triclinic Ni9O10 in P-1, No. 2 was studied in r2SCAN+U and HSE06, where its strongest infrared line wavenumber equals 354 cm^-1, its intensity of the strongest infrared line equals 2091 km/mol, its total intensity of the IR-active modes equals 10284 km/mol and its ωLO,max equals 626 cm^-1.
w-boron nitride was studied in r²SCAN, where its strongest infrared line wavenumber equals 1057 cm^-1, its intensity of the strongest infrared line equals 1180 km/mol, its total intensity of the IR-active modes equals 1833 km/mol and its ωLO,max equals 1300 cm^-1. Measurements on BN (cubic, F-43m) find a zone-centre LO phonon of 1305 cm⁻¹ (polycrystal, Raman scattering).
Within r²SCAN, tetragonal BaMgPF in P4/nmm, No. 129 is found to have a strongest infrared line wavenumber of 285 cm^-1, an intensity of the strongest infrared line of 787 km/mol, a total intensity of the IR-active modes of 1636 km/mol and an ωLO,max of 379 cm^-1.
tetragonal barium diuranate in I4_1/amd, No. 141 was studied in r²SCAN, where its strongest infrared line wavenumber equals 397 cm^-1, its intensity of the strongest infrared line equals 3454 km/mol, its total intensity of the IR-active modes equals 8651 km/mol and its ωLO,max equals 812 cm^-1.
Within r2SCAN+U and HSE06, monoclinic MgCrP2O7 in C2, No. 5 is found to have a strongest infrared line wavenumber of 1053 cm^-1, an intensity of the strongest infrared line of 1766 km/mol, a total intensity of the IR-active modes of 8216 km/mol and an ωLO,max of 1259 cm^-1.
CaYAgTe2Se in Cmcm was studied in r2SCAN+rVV10 and r2SCAN, where its strongest infrared line wavenumber equals 132 cm^-1, its intensity of the strongest infrared line equals 356 km/mol, its total intensity of the IR-active modes equals 1688 km/mol and its ωLO,max equals 208 cm^-1.
Within r2SCAN+rVV10 and r2SCAN, orthorhombic cesium peroxide in Immm, No. 71 is found to have a strongest infrared line wavenumber of 192 cm^-1, an intensity of the strongest infrared line of 276 km/mol, a total intensity of the IR-active modes of 744 km/mol and an ωLO,max of 287 cm^-1.
orthorhombic Li(NH3)I in Cmc2_1, No. 36 was studied in r2SCAN+rVV10 and r2SCAN, where its strongest infrared line wavenumber equals 434 cm^-1, its intensity of the strongest infrared line equals 163 km/mol, its total intensity of the IR-active modes equals 1407 km/mol and its ωLO,max equals 3530 cm^-1.